{"formula": "rhombohedral Ru5Co2", "sg": "R-3m, rhombohedral", "xc": "PBEsol+DMFT", "largest persistent d-electron local moment in the paramagnet [μB]": 0.757, "maximum instantaneous local moment of a d shell [μB]": 1.659, "quasiparticle mass enhancement": 1.698}
{"formula": "tetragonal K2AgCuF6", "sg": "I4/mmm, tetragonal", "xc": "PBEsol+DMFT", "largest persistent d-electron local moment in the paramagnet [μB]": 0.674, "maximum instantaneous local moment of a d shell [μB]": 0.990}
{"formula": "tetragonal La2Cr2CSi2", "sg": "I4/mmm, tetragonal", "case": "at 4 GPa", "xc": "PBEsol+DMFT", "largest persistent d-electron local moment in the paramagnet [μB]": 0.441, "maximum instantaneous local moment of a d shell [μB]": 1.949, "quasiparticle mass enhancement": 1.267}
{"formula": "hexagonal ZrVPt4Ga2", "sg": "P-6m2, hexagonal", "case": "1 + 1 superlattice", "xc": "PBEsol+DMFT", "largest persistent d-electron local moment in the paramagnet [μB]": 0.865, "maximum instantaneous local moment of a d shell [μB]": 2.170, "quasiparticle mass enhancement": 1.535}
{"formula": "tetragonal Pd2Ni", "sg": "I4/mmm, tetragonal", "xc": "PBEsol+DMFT", "largest persistent d-electron local moment in the paramagnet [μB]": 0.701, "maximum instantaneous local moment of a d shell [μB]": 1.065}
{"formula": "orthorhombic Cr3Au5", "sg": "Cmmm, orthorhombic", "xc": "PBEsol+DMFT", "remark": "not the ground state", "largest persistent d-electron local moment in the paramagnet [μB]": 4.495, "maximum instantaneous local moment of a d shell [μB]": 4.556}
{"formula": "orthorhombic RuLiO3", "sg": "Pmmm, orthorhombic", "case": "on the lattice of RuAgO3", "xc": "PBEsol+DMFT", "largest persistent d-electron local moment in the paramagnet [μB]": 1.165, "maximum instantaneous local moment of a d shell [μB]": 1.950}
{"formula": "L12 Mn3Ge", "case": "+1.6% biaxial strain in the (111) plane, other dimensions held", "xc": "PBEsol+DMFT", "largest persistent d-electron local moment in the paramagnet [μB]": 3.024, "maximum instantaneous local moment of a d shell [μB]": 3.327}
{"formula": "tetragonal VPd2Ni", "sg": "P4/mmm, tetragonal", "case": "on the lattice of VPd2Au", "xc": "PBEsol+DMFT", "largest persistent d-electron local moment in the paramagnet [μB]": 1.187, "maximum instantaneous local moment of a d shell [μB]": 2.299}
{"formula": "rhombohedral Ta5V2C7", "sg": "R-3m, rhombohedral", "xc": "PBEsol+DMFT", "largest persistent d-electron local moment in the paramagnet [μB]": 0.194, "maximum instantaneous local moment of a d shell [μB]": 1.776}
{"formula": "LaNi2S4", "sg": "I41/a", "xc": "PBEsol+DMFT", "largest persistent d-electron local moment in the paramagnet [μB]": 0.374, "maximum instantaneous local moment of a d shell [μB]": 1.023, "quasiparticle mass enhancement": 1.654}
{"formula": "tetragonal YTi2Mn3", "sg": "P4/mmm, tetragonal", "xc": "PBEsol+DMFT", "largest persistent d-electron local moment in the paramagnet [μB]": 1.297, "maximum instantaneous local moment of a d shell [μB]": 2.330, "quasiparticle mass enhancement": 2.141}
{"formula": "trigonal Ta4Nb2C3", "sg": "P3m1, trigonal", "xc": "PBEsol+DMFT", "largest persistent d-electron local moment in the paramagnet [μB]": 0.055, "maximum instantaneous local moment of a d shell [μB]": 1.680, "quasiparticle mass enhancement": 1.029}
{"formula": "CuAg3V4O12", "sg": "Immm", "case": "-1.5% biaxial strain in the (001) plane", "xc": "PBEsol+DMFT", "largest persistent d-electron local moment in the paramagnet [μB]": 0.737, "maximum instantaneous local moment of a d shell [μB]": 1.523, "quasiparticle mass enhancement": 2.364}
{"formula": "trigonal Nb3Mn5Co3Zn", "sg": "P3m1, trigonal", "case": "-1.5% uniaxial strain along [0001]", "xc": "PBEsol+DMFT", "largest persistent d-electron local moment in the paramagnet [μB]": 0.766, "maximum instantaneous local moment of a d shell [μB]": 2.158, "quasiparticle mass enhancement": 1.550}
{"formula": "monoclinic Fe2Pd8Al", "sg": "C2/m, monoclinic", "case": "(001) facet, 5.8 Å film", "xc": "PBEsol+DMFT", "largest persistent d-electron local moment in the paramagnet [μB]": 3.053, "maximum instantaneous local moment of a d shell [μB]": 3.135}
{"formula": "orthorhombic Nb4MnFe5Al2", "sg": "Amm2, orthorhombic", "xc": "PBEsol+DMFT", "largest persistent d-electron local moment in the paramagnet [μB]": 1.557, "maximum instantaneous local moment of a d shell [μB]": 2.475, "quasiparticle mass enhancement": 2.635}
{"formula": "LiMgPdSn-type MnFeCoGa", "case": "-0.75% biaxial strain in the (001) plane", "xc": "PBEsol+DMFT", "largest persistent d-electron local moment in the paramagnet [μB]": 3.126, "maximum instantaneous local moment of a d shell [μB]": 3.384}
{"formula": "tetragonal Cu2CdGeSe4", "case": "Mo_Ge center, 1 in 5", "xc": "PBEsol+DMFT", "largest persistent d-electron local moment in the paramagnet [μB]": 1.818, "maximum instantaneous local moment of a d shell [μB]": 2.341}
{"formula": "cubic RhGa", "sg": "P2_13, cubic", "case": "-2% biaxial strain in the (001) plane", "xc": "PBEsol+DMFT", "largest persistent d-electron local moment in the paramagnet [μB]": 0.024, "maximum instantaneous local moment of a d shell [μB]": 1.174, "quasiparticle mass enhancement": 1.100}
{"formula": "Mn2FePb", "sg": "P4/mmm", "xc": "PBEsol+DMFT", "largest persistent d-electron local moment in the paramagnet [μB]": 3.039, "maximum instantaneous local moment of a d shell [μB]": 3.316}
{"formula": "tetragonal LaPdGe2Sn", "sg": "I4mm, tetragonal", "xc": "PBEsol+DMFT", "largest persistent d-electron local moment in the paramagnet [μB]": 0.008, "maximum instantaneous local moment of a d shell [μB]": 0.752, "quasiparticle mass enhancement": 1.003}
{"formula": "orthorhombic LaTiO3", "case": "-0.8% uniaxial strain along [001]", "xc": "PBEsol+DMFT", "largest persistent d-electron local moment in the paramagnet [μB]": 0.431, "maximum instantaneous local moment of a d shell [μB]": 1.350, "quasiparticle mass enhancement": 1.813}
{"formula": "triclinic C10H14N4NiO10", "sg": "P-1, triclinic", "case": "at 6 GPa", "xc": "PBEsol+DMFT", "largest persistent d-electron local moment in the paramagnet [μB]": 1.841, "maximum instantaneous local moment of a d shell [μB]": 1.889}
{"formula": "orthorhombic Sc3FeO6", "sg": "Cmc2_1, orthorhombic", "xc": "PBEsol+DMFT", "remark": "not the ground state", "largest persistent d-electron local moment in the paramagnet [μB]": 4.626, "maximum instantaneous local moment of a d shell [μB]": 4.662}
{"formula": "BaMnFeP2", "sg": "I-4m2", "case": "Cl substituting for P, 1 in 10", "xc": "PBEsol+DMFT", "largest persistent d-electron local moment in the paramagnet [μB]": 0.887, "maximum instantaneous local moment of a d shell [μB]": 2.148}
{"formula": "Ti3CrN4", "sg": "Pmmm", "xc": "PBEsol+DMFT", "largest persistent d-electron local moment in the paramagnet [μB]": 1.661, "maximum instantaneous local moment of a d shell [μB]": 2.311}
{"formula": "Cs2NaFeF6", "sg": "Fm-3m", "xc": "PBEsol+DMFT", "largest persistent d-electron local moment in the paramagnet [μB]": 4.812, "maximum instantaneous local moment of a d shell [μB]": 4.829}
{"formula": "hexagonal MnFeSi", "sg": "P-62m, hexagonal", "case": "(10-10) facet, 10.9 Å film", "xc": "PBEsol+DMFT", "largest persistent d-electron local moment in the paramagnet [μB]": 3.353, "maximum instantaneous local moment of a d shell [μB]": 3.537}
{"formula": "tetragonal Ti5RuFe4", "sg": "P4/mmm, tetragonal", "xc": "PBEsol+DMFT", "largest persistent d-electron local moment in the paramagnet [μB]": 0.119, "maximum instantaneous local moment of a d shell [μB]": 1.657, "quasiparticle mass enhancement": 1.256}
{"formula": "tetragonal Ru5CoNi2", "sg": "I4/mmm, tetragonal", "xc": "PBEsol+DMFT", "largest persistent d-electron local moment in the paramagnet [μB]": 0.914, "maximum instantaneous local moment of a d shell [μB]": 1.676, "quasiparticle mass enhancement": 1.781}
{"formula": "orthorhombic Co2HfSi2", "sg": "Fmmm, orthorhombic", "xc": "PBEsol+DMFT", "largest persistent d-electron local moment in the paramagnet [μB]": 0.139, "maximum instantaneous local moment of a d shell [μB]": 1.347, "quasiparticle mass enhancement": 1.237}